- VB2 (P63/mmc): r2SCAN volume of the unit cell (Z = 4) 99.36 Å³
- NiAg₂CuIn₂ (P3m1): MACE-MPA-0 (machine-learned potential) volume of the unit cell 101.8 Å³, number of formula units Z 1
- InAl₂B₂As₅ (R3m): PBEsol volume of the unit cell (hexagonal axes, Z = 3) 602.1 Å³
- chalcopyrite CuGaS₂: LDA volume of the unit cell 283.2 Å³, number of formula units Z 4, volume per atom 17.70 Å³
- chalcopyrite LiInTe₂: r2SCAN volume of the unit cell (Z = 4) 534.1 Å³, volume per atom 33.38 Å³
- rock-salt AgBr (Fm3̄m): PBEsol+D3(BJ) volume of the unit cell 175.0 Å³, number of atoms in the cell 8
- Hf3CP (Cmcm): r2SCAN volume of the unit cell 317.6 Å³, number of atoms in the cell 20
- teepleite (Na₂H₄BO₄Cl): PBEsol volume of the unit cell 249.1 Å³, number of formula units Z 2
- PtPdCo₂Ni₂ (Imm2): PBEsol volume of the unit cell (12 atoms) 143.9 Å³
- rock-salt SnTe: PBEsol volume of the unit cell (8 atoms) 249.1 Å³
- MoAg (Pmma): EAM (force field) volume of the unit cell 69.61 Å³, number of formula units Z 2, volume per atom 17.40 Å³
- Ca2MnIr2 (Immm): r2SCAN volume of the unit cell (10 atoms) 206.5 Å³
- ScInS₂ (R3̄m): PBEsol volume of the unit cell (hexagonal axes) 259.3 Å³, number of atoms in the cell 12
- In₇Sn₂ (P3̄1m): PBEsol volume of the unit cell 232.5 Å³, number of formula units Z 1
- BaScSi (P4/nmm): PBEsol volume of the unit cell (Z = 2) 167.5 Å³
- Ru₄RhAl₅ (P4/m): r2SCAN volume of the unit cell 132.4 Å³, number of atoms in the cell 10
- CaMn₂NP (Cmcm): PET-OMat-S (machine-learned potential) volume of the unit cell (Z = 4) 257.4 Å³
- Cr₃B₂ (Cmmm): r2SCAN volume of the unit cell 91.40 Å³, number of formula units Z 2
- In₂SiO (I4̄2d): MACE-MPA-0 (machine-learned potential) volume of the unit cell (16 atoms) 344.6 Å³
- Ti2VGeSi5 (C2): LDA volume of the unit cell 241.6 Å³, number of atoms in the cell 18
- CGeSi₃ (Imm2): PBEsol volume of the unit cell 318.2 Å³, number of atoms in the cell 20
- NdGdZn₂As₂O₂ (P4mm): r2SCAN volume of the unit cell 144.0 Å³, number of formula units Z 1
- Y₄Rh₇As₆ (Im3̄m): r2SCAN volume of the unit cell (34 atoms) 584.8 Å³
- SrLiP (P6₃/mmc): PBEsol volume of the unit cell 129.4 Å³, number of formula units Z 2